Calculated properties

* PdNdP (space group P6_3/mmc, no. 194): r2SCAN ω_p (E ∥ a) 3.2 eV, c-axis plasma frequency 1.6 eV
* LuNi2B2C (space group I4/mmm): r2SCAN plasma frequency 4.8 eV, RMS Fermi speed 0.40 ×10⁶ m/s, logarithmic average phonon frequency ω_log 23 meV, root-mean-square phonon energy ħω_2 weighted by electron–phonon coupling 38 meV, λ⟨(ħω)²⟩ 1600 meV², phonon energy at which the cumulative electron-phonon coupling λ(ω) reaches half its total 19 meV; vs observed: plasma energy = 4 eV (single crystal)
* Nb7B4C4 (space group Immm, no. 71): r2SCAN ω_p (E ∥ a) 4.6 eV, ω_p (E ∥ b) 4.3 eV, c-axis plasma frequency 1.9 eV
* In5IrYb (space group P4/mmm, no. 123): r2SCAN ω_p (E ∥ a) 4.5 eV, c-axis plasma frequency 3.9 eV